## orthorhombic gadolinium manganite
PBE results
unit-cell volume (20 atoms): 236.4 Å³

## orthorhombic Pb4SSe2Te [No. 25]
rev-vdW-DF2 results
volume of the conventional unit cell: 241.6 Å³
number of formula units Z: 1
volume per atom: 30.20 Å³

## monoclinic C7H11NO4 [No. 4]
PET-OMAD-S+D3(BJ) (machine-learned potential) results
unit cell volume: 358.7 Å³
number of formula units Z: 2

## tetragonal Hf3Si5 [No. 141]
r2SCAN results
cell volume: 1048 Å³
number of formula units Z: 8